Calculated properties

Formula	Symmetry	System	Theory	Result
sulvanite-type Cu$_{3}$TaTe$_{4}$	-	Ta-on-Cu antisite (Ta$_{Cu}$)	HSE06	donor level (+/0) above E$_{v}$ 0.63 eV; donor level (+/0) below E$_{c}$ 1.09 eV; acceptor level (0/−) above E$_{v}$ 1.46 eV; acceptor level (0/−) below E$_{c}$ 0.26 eV
LaRh$_{2}$GaSn	P4/nmm, No. 129	-	r2SCAN	real part of the dielectric function at 633 nm 4.0; imaginary permittivity ε″ at 633 nm 18
GeAs$_{2}$Te$_{4}$	R$\bar{3}$m, No. 166	substitutional Au impurity at the Ge site (Au$_{Ge}$), site fraction 1/4	HSE06	theoretical widest gap in the density of states around E$_{F}$ 0.316 eV; theoretical energy of the lowest unoccupied state relative to the highest occupied state 0.000 eV
UCs2F6	P-3m1	-	HSE06	largest absolute integrated magnetization in any U atomic sphere 1.66 Bohr magnetons
Cu2SiTe2Se	Cmc21	-	r2SCAN	total (electronic + ionic) dielectric constant 14
Zn7Al2	P-31m	-	r2SCAN	ħω_p 9.36 eV; rms band velocity at the Fermi level 13.4 ×10⁵ m/s; figure of merit ρ$_{0λ}$ 7.99 ×10⁻¹⁶ Ω m²; minimum plasma energy ħω_p 8.67 eV; ω$_{p}$,max 9.68 eV; ρ × λ (best axis) 7.64 ×10⁻¹⁶ Ω m²
La$_{2}$MnNi$_{9}$	Cmmm, No. 65	-	r2SCAN	density of electronic states at ε$_{F}$ 0.64 per eV per atom
Rb2PdF6	Fm-3m	interstitial H	r2SCAN with HSE06 band edges	donor level (+/0) above E$_{v}$ 2.37 eV; donor level (+/0) below E$_{c}$ 2.24 eV; acceptor level (0/−) above E$_{v}$ 3.70 eV; acceptor level (0/−) below E$_{c}$ 0.91 eV
Ba$_{3}$In$_{2}$WO$_{9}$	P$\bar{3}$m1, No. 164	mobile holes (h⁺)	r2SCAN+SOC	Seebeck coefficient at 300 K and a carrier concentration of 1e+18 cm⁻³ 707 μV/K; Seebeck coefficient at 300 K and a carrier concentration of 1e+19 cm⁻³ 509 μV/K; Seebeck coefficient at 300 K and a carrier concentration of 1e+20 cm⁻³ 320 μV/K; Seebeck coefficient at 300 K and a carrier concentration of 1e+21 cm⁻³ 160 μV/K
ZrCuSiAs-type LaZnAsO	P4/nmm	La on Zn's site, in the growth that favours it most	r2SCAN with HSE06 band edges	E$_{form}$ at the VBM (q = +1) 1.94 eV; E$_{form}$ at the VBM (q = 0) 3.24 eV
In2Ga3P4Sb	Cm	+1.2% uniaxial strain along [010]	r2SCAN	theoretical electronic band gap 1.1 eV
Ni$_{2}$InSbO$_{6}$	R3, No. 146	-	r2SCAN+U	Sb–O nearest-neighbor distance 1.98 Å; Ni–O nearest-neighbor distance 2.03 Å; In–O nearest-neighbor distance 2.10 Å
Zn$_{4}$SiO$_{6}$	P3, No. 143	temperature: 300, bands: hse06, carriers: electrons, doping: 19	AMSET (r2SCAN's bands fitted to HSE06's, without spin-orbit coupling)	Seebeck coefficient calculated with AMSET at 300 K and an electron concentration of 10¹⁹ cm⁻³ -154 μV/K; AMSET power factor at 300 K and optimal electron doping 3.2 μW/(cm K²); AMSET power factor at 300 K and optimal electron doping along the most favourable axis 3.2 μW/(cm K²); n-type power factor anisotropy at 300 K (AMSET, best-axis peak over worst-axis value at the same doping) 1.1; maximum n-type thermoelectric figure of merit at 300 K for an assumed κ$_{L}$ 0.08
TiNb$_{5}$Ir$_{2}$	P$\bar{4}$m2, No. 115	-	r2SCAN	heat of formation -0.5 eV/atom
Sc$_{8}$RuSn$_{2}$	Immm, No. 71	-	r2SCAN	stiffness matrix element C$_{44}$ 34.8 GPa; stiffness matrix element C$_{55}$ 47.9 GPa; stiffness matrix element C$_{66}$ 39.1 GPa
KPbIF2	Cmcm	-	r2SCAN	electron density-of-states effective mass 0.94 m_0; effective density of states at the conduction band edge at 300 K 2.3e+19 per cm³; CB1–CB2 separation 0.56 eV; m$_{h}$* 1.1 m_0; hole density-of-states effective mass 6.1 m_0; effective valence band density of states (300 K) 3.8e+20 per cm³